{"formula": "Ta4Zn5", "sg": "I4/mmm", "xc": "r2SCAN", "volume of the unit cell (18 atoms) [Å³]": 286.9}
{"formula": "Tl3AsSe2S", "sg": "Cm", "xc": "PBE", "unit cell volume [Å³]": 435.6, "number of formula units Z": 2}
{"formula": "A15 V3Ge", "xc": "RPBE", "unit-cell volume (Z = 2) [Å³]": 110.5, "volume per atom [Å³]": 13.81}
{"formula": "LaRuGe", "sg": "P4/nmm", "xc": "r²SCAN+rVV10", "cell volume V (Z = 2) [Å³]": 131.0, "volume per atom [Å³]": 21.84}
{"formula": "KNbWO6", "sg": "Ima2", "xc": "r2SCAN", "cell volume (Z = 4) [Å³]": 568.8, "volume per atom [Å³]": 15.80}
{"formula": "NbN", "sg": "P63mc", "xc": "r2SCAN", "conventional cell volume [Å³]": 52.51, "number of formula units Z": 2, "volume per atom [Å³]": 13.13}
{"formula": "Ru13Ir14", "sg": "Fm-3m", "xc": "r2SCAN", "unit cell volume (Z = 4) [Å³]": 1500}
{"formula": "BaYAuTe3", "sg": "P21/m", "xc": "r2SCAN", "unit cell volume [Å³]": 402.3, "number of formula units Z": 2}
{"formula": "Ta2Ti2S6TeSe", "sg": "Cm", "xc": "HSE06", "unit-cell volume [Å³]": 555.2, "number of formula units Z": 2}
{"formula": "RaAuOF", "sg": "P4/nmm", "xc": "r2SCAN", "cell volume [Å³]": 147.2, "number of atoms in the cell": 8, "volume per atom [Å³]": 18.41}
{"formula": "TaMo4", "sg": "R-3m", "xc": "MACE-MPA-0 (machine-learned potential)", "volume of the conventional unit cell (hexagonal axes, Z = 3) [Å³]": 241.9}
{"formula": "RbK4LiAs2", "sg": "R-3m", "xc": "MACE-MPA-0 (machine-learned potential)", "unit-cell volume (hexagonal axes) [Å³]": 814.5, "number of formula units Z": 3}
{"formula": "WNbC2", "sg": "Pmm2", "xc": "r²SCAN+rVV10", "volume of the conventional unit cell [Å³]": 43.67, "number of formula units Z": 1}
{"formula": "NdCoGe", "sg": "P4/nmm", "xc": "r²SCAN+rVV10", "cell volume [Å³]": 118.9, "number of formula units Z": 2}
{"formula": "K4ZnP2", "sg": "R-3m", "xc": "SevenNet-l3i5 (machine-learned potential)", "cell volume (hexagonal axes, Z = 3) [Å³]": 733.8}
{"formula": "K2TaNbO6", "sg": "P4/mmm", "xc": "PBE", "volume of the conventional unit cell [Å³]": 130.5, "number of formula units Z": 1}
{"formula": "La2BiS5", "sg": "Pbam", "xc": "r²SCAN+rVV10", "cell volume V (Z = 2) [Å³]": 373.1}
{"formula": "In2GaAlAs4", "sg": "P3m1", "xc": "HSE06", "cell volume [Å³]": 205.3, "number of formula units Z": 1}
{"formula": "NaGaGeO4", "sg": "I-4", "xc": "PBEsol+D3(BJ)", "remark": "doubtful: it relaxed to a cell whose proportions differ from the given one's by over 8%", "volume of the conventional unit cell [Å³]": 190.0, "number of formula units Z": 2, "volume per atom [Å³]": 13.57}
{"formula": "spinel CuRh2S4", "xc": "r²SCAN+rVV10", "unit cell volume [Å³]": 931.8, "number of atoms in the cell": 56, "volume per atom [Å³]": 16.64}
{"formula": "Ni4MnGe3", "sg": "Im-3m", "xc": "mBEEF", "remark": "not the ground state", "cell volume [Å³]": 193.0, "number of atoms in the cell": 16}
{"formula": "1T-PtSe2", "sg": "P-3m1", "xc": "optB88-vdW", "unit-cell volume [Å³]": 65.03, "number of atoms in the cell": 3, "volume per atom [Å³]": 21.68}
{"formula": "TaWMoP3", "sg": "P3m1", "xc": "PBE", "conventional cell volume (Z = 1) [Å³]": 90.26}
{"formula": "ZrTaNbMoS8", "sg": "Cm", "xc": "r²SCAN+D3(BJ)", "unit-cell volume (24 atoms) [Å³]": 474.3}
{"formula": "TiPtAl", "sg": "P63/mmc", "xc": "PBEsol", "unit cell volume [Å³]": 89.94, "number of atoms in the cell": 6}
{"formula": "Zn5Se4Te", "sg": "I-4m2", "xc": "PBE", "cell volume [Å³]": 493.8, "number of formula units Z": 2}
{"formula": "InAl3GaSb5", "sg": "Cm", "xc": "PBEsol", "volume of the conventional unit cell (20 atoms) [Å³]": 602.9}
{"formula": "BaAu2PbTe4", "sg": "I222", "xc": "PBEsol", "remark": "doubtful: it relaxed to a cell whose proportions differ from the given one's by over 8%", "unit cell volume (16 atoms) [Å³]": 516.4}
{"formula": "SrAl2TiO6", "sg": "Cmcm", "xc": "r2SCAN", "unit cell volume [Å³]": 502.0, "number of formula units Z": 4}
{"formula": "WZr2S3Se3", "sg": "P3m1", "xc": "rVV10", "cell volume V [Å³]": 206.0, "number of formula units Z": 1, "volume per atom [Å³]": 22.89}
{"formula": "Hg4STeSe2", "sg": "Cm", "xc": "Stillinger-Weber (force field)", "unit-cell volume [Å³]": 457.8, "number of formula units Z": 2}
{"formula": "Sc2PtCu", "sg": "P4/mmm", "xc": "r2SCAN", "unit cell volume [Å³]": 69.32, "number of atoms in the cell": 4}